{"compound": "Co1 N2 Zr4", "space_group": "Cmcm", "method": "r2SCAN, harmonic", "ω_max (r2SCAN) [cm⁻¹]": 493, "DFT (r2SCAN) frequency of the lowest-lying period-doubling lattice mode (imaginary taken as negative) [cm⁻¹]": 51, "high-to-low edge ratio of the lowest-lying vibrational band gap at the r2SCAN level (1 if no gap opens)": 1.59, "C_V per unit volume at 298 K (r²SCAN, harmonic) [MJ/(m³·K)]": 2.377}
{"compound": "La2 Ni1 O6 Zn1", "space_group": "R3̄", "method": "r2SCAN, harmonic", "ω_max (r2SCAN) [cm⁻¹]": 675, "DFT (r2SCAN) frequency of the lowest-lying period-doubling lattice mode (imaginary taken as negative) [cm⁻¹]": 69, "high-to-low edge ratio of the lowest-lying vibrational band gap at the r2SCAN level (1 if no gap opens)": 1.03, "C_V per unit volume at 298 K (r²SCAN, harmonic) [MJ/(m³·K)]": 2.894}